First-principles data

formula & symmetry & functional & remark & result & experiment \\
\hline
SrNi$_4$P$_6$ & C2/c, no. 15 & DFT-r2SCAN & - & hole mass (along b) 0.48 m_e; hole mass (at 24° from a) 0.63 m_e; hole mass (at 12° from [101]) 0.89 m_e & - \\
CsScSSe & R3m, no. 160 & MS-B86bl & doubtful & hole mass (harmonic mean over directions) 0.597 m_e & - \\
AlB2-type zirconium boride & - & MACE-MPA-0 (a learned potential that was trained on PBE), at its own relaxed structure and not DFT's & - & formation energy -1.00 eV/atom & formation enthalpy -78 kcal/mol (C32, 298 K) \\
Ni$_5$Pt$_3$ & Cmmm, no. 65 & DFT-r2SCAN & - & mean Bader charge (Ni) 0.32 e; mean Bader charge (Pt) -0.53 e & - \\
GaSb(110)/InGaSb$_2$(100) [zincblende (110)] interface & - & r2SCAN+rVV10 & - & work of separation 1.27 J/m²; shortest distance across 2.65 Å; interface dipole -0.01 eV & - \\
Hf$_2$CuSn & P4/mmm, no. 123 & HSE12s & - & bulk modulus 114 GPa & - \\
Sc$_6$Mg$_2$ON & Fm$\bar{3}$m, no. 225 & DFT-r2SCAN & - & unscreened plasma energy of free electrons 2.17 eV; lowest plasmon 12.86 eV; sunlight absorbed by an opaque piece 52 %; daylight through a 10 nm film 29 %; mean interband ε2 from 800 to 2500 nm 22 & - \\
Ca$_4$CuAg$_3$ & Pmm2, no. 25 & DFT-r2SCAN & - & plasma frequency 4.75 eV; rms Fermi velocity 6.10 ×10⁵ m/s; resistivity times mean free path 14.8 ×10⁻¹⁶ Ω m²; lowest plasma frequency 4.06 eV; highest plasma frequency 5.70 eV; resistivity times mean free path along best axis 10.7 ×10⁻¹⁶ Ω m² & - \\